Computed values

[r²SCAN with HSE06 band edges] tetragonal YOF, substitutional vanadium impurity at the yttrium site: number of unpaired electrons (q = +2) = 0.00, number of unpaired electrons (q = +1) = 1, number of unpaired electrons (q = 0) = 2, number of unpaired electrons (q = -1) = 3, number of unpaired electrons (q = -2) = 4, number of unpaired electrons (q = -3) = 3
[DFT-HSE06] TmVO4 [I41/amd], electrons: Seebeck coefficient at 900 K and a carrier concentration of 1e+18 cm⁻³ = -655 uV/K, Seebeck coefficient at 900 K and a carrier concentration of 1e+19 cm⁻³ = -457 uV/K, Seebeck coefficient at 900 K and a carrier concentration of 1e+20 cm⁻³ = -264 uV/K, Seebeck coefficient at 900 K and a carrier concentration of 1e+21 cm⁻³ = -100 uV/K
[DFT-r2SCAN] NaZn(CO3)(OH) [Pc], at 300 K: κL,b = 1.1 W/(m·K), phonon thermal conductivity parallel to c = 1.4 W/(m·K)
[r²SCAN + spin-orbit coupling] Ni12Cr3Ti [P4/mmm, no. 123]: spin magnetization μ₀M = 0.44 T
[DFT-HSE06] NiMg2Cl6 [C2/m, no. 12]: max abs(m) in Ni atomic spheres = 1.69 μ_B
[r²SCAN with HSE06 band edges] LaCO3F [P-62m, no. 189], substitutional calcium impurity at the lanthanum site (Ca_La) (remark: further charges may be stable; The perfect crystal gains by a distortion that a defect or a carrier set off in another calculation, so it is probably unstable at 0 K, and these numbers are for the undistorted form): (-/0) defect level above the top of the valence band = 1.49 eV, (-/0) defect level below the bottom of the conduction band = 5.35 eV
[DFT-HSE06] NiAgTe2 [R-3m, no. 166], substitutional cobalt impurity at the silver site (Co_Ag), substituted fraction x = 1/7: density of states within about 0.4 eV of the Fermi energy = 0.348 states/eV per atom
[HSE06 + spin-orbit coupling] Zn4P6ON12 [I-43m], electrons: maximum PF/τ at room temperature = 9.7 ×10¹⁰ W/(m K² s), maximum PF/τ at 600 K = 16 ×10¹⁰ W/(m K² s), maximum PF/τ at 900 K = 17 ×10¹⁰ W/(m K² s)
[DFT-r2SCAN] LaHfCu [P4/nmm]: plasma frequency ωp = 4.61 eV, root-mean-square Fermi velocity = 4.62 ×10⁵ m/s, ρ·λ = 11.4 ×10⁻¹⁶ Ω m², minimum plasma energy ħω_p = 2.31 eV, largest intraband plasma frequency = 5.41 eV, product of resistivity and electron mean free path along the most favourable axis = 8.50 ×10⁻¹⁶ Ω m²
[DFT-r2SCAN] Rb2Se2O7 [C2/c]: conduction-band Fröhlich electron–phonon coupling constant = 4.73, binding energy of the electron polaron = 145 meV, polaronic electron mass = 2.5 mₑ, dimensionless Fröhlich hole–phonon coupling constant = 26.2, mean energy of the longitudinal polar phonons = 29 meV
[DFT-r2SCAN] ThCr2Si2-type Pd2SrSb2 [I4/mmm, no. 139]: Fermi-level density of states g(EF) in the presence of SOC = 0.36 per eV per atom
[r²SCAN+rVV10 shifted to the HSE06 gap] K2MgPa2Se6 [C2/m]: computed onset–gap separation (E_onset − E_gap) = 0.02 eV, direct absorption onset at α = 10 μm⁻¹ = 4.32 eV, α_direct at λ = 589 nm = 0.00 per μm, ideal solar conversion efficiency of a 0.5 micron thick PV cell without phonon-assisted absorption = 13.2 %